Formula, Space group, Theory, Size of the Zn NMR quadrupolar coupling CQ [MHz], Highest zero-field quadrupole resonance frequency of the Zn nuclei [MHz]
C₄H₁₄N₂O₁₆Se₆Zn₂, No. 2, r2SCAN+rVV10, 5.55, 1.59